crystal & space group & functional & result \\
\hline
tetragonal Ga8Ni4Mg & No. 139 & DFT-r2SCAN & main component V_zz of the EFG tensor at Mg 0.73 ×10²¹ V/m²; electric field gradient asymmetry η at the magnesium nucleus 0.00; magnitude of C_Q(Mg) 3.49 MHz; max. NQR freq. (Mg) 1.05 MHz; main component V_zz of the EFG tensor at Ni -2.52 ×10²¹ V/m²; electric field gradient asymmetry η at the nickel nucleus 0.17 \\
Hf3Co2Ga4 & P-6 & DFT-r2SCAN & main component V_zz of the EFG tensor at Hf -12.2 ×10²¹ V/m²; electric field gradient asymmetry η at the hafnium nucleus 0.45; magnitude of C_Q(Hf) 993 MHz; max. NQR freq. (Hf) 208 MHz \\
BaLaFeO4 & Pnma & r2SCAN+U & main component V_zz of the EFG tensor at Ba 9.32 ×10²¹ V/m²; electric field gradient asymmetry η at the barium nucleus 0.45; magnitude of C_Q(Ba) 53.2 MHz; max. NQR freq. (Ba) 27.5 MHz; main component V_zz of the EFG tensor at La -8.72 ×10²¹ V/m²; electric field gradient asymmetry η at the lanthanum nucleus 0.12 \\
tetragonal AuTiZr2O & No. 123 & DFT-r2SCAN & main component V_zz of the EFG tensor at Zr -1.89 ×10²¹ V/m²; electric field gradient asymmetry η at the zirconium nucleus 0.51; magnitude of C_Q(Zr) 8.02 MHz; max. NQR freq. (Zr) 2.30 MHz; main component V_zz of the EFG tensor at Ti -2.33 ×10²¹ V/m²; electric field gradient asymmetry η at the titanium nucleus 0.58 \\
tetragonal Pd4BaSi4 & No. 87 & DFT-r2SCAN & main component V_zz of the EFG tensor at Ba 12.8 ×10²¹ V/m²; electric field gradient asymmetry η at the barium nucleus 0.00; magnitude of C_Q(Ba) 72.9 MHz; max. NQR freq. (Ba) 36.4 MHz; main component V_zz of the EFG tensor at Pd 7.49 ×10²¹ V/m²; electric field gradient asymmetry η at the palladium nucleus 0.20 \\
orthorhombic Au6Ag5Ge & No. 71 & DFT-r2SCAN & main component V_zz of the EFG tensor at Ge 0.71 ×10²¹ V/m²; magnitude of C_Q(Ge) 3.36 MHz; max. NQR freq. (Ge) 0.559 MHz \\
ilmenite-type MgGeO3 & - & DFT-r2SCAN & main component V_zz of the EFG tensor at Mg 0.47 ×10²¹ V/m²; electric field gradient asymmetry η at the magnesium nucleus 0.00; magnitude of C_Q(Mg) 2.28 MHz; max. NQR freq. (Mg) 0.685 MHz; main component V_zz of the EFG tensor at Ge 1.81 ×10²¹ V/m²; electric field gradient asymmetry η at the germanium nucleus 0.00 \\
BaIr4Se8 & C2/m & DFT-r2SCAN & main component V_zz of the EFG tensor at Ba -17.8 ×10²¹ V/m²; electric field gradient asymmetry η at the barium nucleus 0.74; magnitude of C_Q(Ba) 101 MHz; max. NQR freq. (Ba) 55.1 MHz \\